bcc Pt was studied in MEAM (force field), where its unit cell volume (2 atoms) equals 29.43 Å³.

Within DFT-PBEsol, NiSiC (space group F-43m, no. 216) is found to have a conventional cell volume (Z = 4) of 125.3 Å³.

Ta3Mo3C4 (space group P3m1, no. 156) was studied in DFT-PBE, where its unit-cell volume equals 247.3 Å³ and its number of formula units Z equals 2.

HfSn2O6 (space group P-31m, no. 162) was studied in MACE-MPA-0+D3(BJ) (machine-learned potential), where its conventional cell volume equals 110.0 Å³ and its number of formula units Z equals 1.

MgSc3Ru2 (space group P4/mmm, no. 123) was studied in DFT-r2SCAN, where its cell volume equals 113.6 Å³ and its number of formula units Z equals 1.

Within DFT-r2SCAN, Sm2O2Te (space group I4/mmm, no. 139) is found to have a unit cell volume of 205.0 Å³ and a number of atoms in the cell of 10.

trirutile CoSb2O6 was studied in vdW-DF2, where its volume of the conventional unit cell equals 223.0 Å³ and its number of atoms in the cell equals 18.

Within r²SCAN+rVV10, Bi2InS4I (space group C2/m, no. 12) is found to have a volume of the conventional unit cell of 423.4 Å³, a number of atoms in the cell of 16 and a volume per atom of 26.46 Å³.

Within MACE-MPA-0 (machine-learned potential), LaScO3 (space group P3m1, no. 156) is found to have a conventional cell volume of 71.30 Å³ and a number of atoms in the cell of 5.

Within BEEF-vdW, MoGe (space group P2_13, no. 198) is found to have a unit cell volume (Z = 4) of 125.5 Å³ and a volume per atom of 15.69 Å³.

NaIn5Te8 (space group P-42m, no. 111) was studied in r²SCAN+rVV10, where its unit-cell volume equals 516.2 Å³, its number of atoms in the cell equals 14 and its volume per atom equals 36.87 Å³.

AgSO4 (space group Ibam, no. 72) was studied in DFT-HSE06, where its unit-cell volume (Z = 4) equals 369.4 Å³.

Within r²SCAN+rVV10, RaBaPt (space group R-3m, no. 166) is found to have a cell volume (hexagonal axes, 18 atoms) of 823.5 Å³.

HfN (space group P6_3/mmc, no. 194) was studied in LAK, where its volume of the conventional unit cell equals 48.88 Å³ and its number of formula units Z equals 2.

Within optPBE-vdW, Ta2Mo3N5 (space group P-6m2) is found to have a volume of the conventional unit cell (10 atoms) of 106.3 Å³.

Within DFT-HSE06, 1T-PdSe2 is found to have a volume of the conventional unit cell of 60.81 Å³, a number of formula units Z of 1 and a volume per atom of 20.27 Å³.

Within DFT-r2SCAN, Sc4IrAg3 (space group P4/mmm, no. 123) is found to have a cell volume (Z = 1) of 152.2 Å³.

Within DFT-r2SCAN, Cs20P6SI14 (space group P-3, no. 147) is found to have a volume of the conventional unit cell of 2125 Å³, a number of formula units Z of 1 and a volume per atom of 51.83 Å³.

Nb2Co5Ir (space group I4/mmm, no. 139) was studied in DFT-PBEsol, where its unit cell volume equals 194.8 Å³ and its number of atoms in the cell equals 16.

Within DFT-r2SCAN, FeCrO3 (space group R-3, no. 148) is found to have a unit cell volume (hexagonal axes) of 295.2 Å³ and a number of formula units Z of 6.

Within DFT-r2SCAN, Hf2MoPd (space group Fm-3m, no. 225) is found to have a unit cell volume (Z = 4) of 285.4 Å³.

ScGaO3 (space group P6_3/mmc, no. 194) was studied in DFT-r2SCAN, where its cell volume equals 109.9 Å³ and its number of formula units Z equals 2.

Within PET-MAD-S 1.6 (machine-learned potential), Ga4NPAs2 (space group I-42m) is found to have a cell volume (16 atoms) of 300.6 Å³.

Mg4TiIn5 (space group P4/mmm, no. 123) was studied in DFT-r2SCAN, where its volume of the conventional unit cell (10 atoms) equals 218.6 Å³ and its volume per atom equals 21.86 Å³.

WMoS4 (space group P-6m2, no. 187) was studied in GFN1-xTB (tight binding) (remark: doubtful: it relaxed to a cell whose proportions differ from the given one's by over 8%), where its volume of the unit cell equals 103.8 Å³ and its number of formula units Z equals 1.

Within r²SCAN+U, MnCr2O6 (space group P-1, no. 2) is found to have a conventional cell volume of 178.4 Å³ and a number of atoms in the cell of 18.

Within DFT-r2SCAN, KTi2W2N5 (space group R-3m, no. 166) is found to have a volume of the conventional unit cell (hexagonal axes, 30 atoms) of 321.9 Å³.

Within DFT-PBEsol, Sr2Ca3Pt2 (space group C2/m) is found to have a unit-cell volume (Z = 2) of 419.9 Å³ and a volume per atom of 30.00 Å³.

ZrIrSn (space group P-62m, no. 189) was studied in r²SCAN+SOC, where its unit cell volume (Z = 3) equals 173.5 Å³ and its volume per atom equals 19.27 Å³.

CaPbSe2 (space group R-3m, no. 166) was studied in DFT-r2SCAN, where its unit-cell volume (hexagonal axes, 12 atoms) equals 336.8 Å³ and its volume per atom equals 28.07 Å³.

Ti2AlC (space group R3m) was studied in DFT-r2SCAN, where its cell volume V (hexagonal axes, Z = 3) equals 166.4 Å³ and its volume per atom equals 13.87 Å³.

Within MACE-MPA-0+D3(BJ) (machine-learned potential), NaLi7O4 (space group Imm2, no. 44) is found to have a unit cell volume of 240.6 Å³ and a number of formula units Z of 2.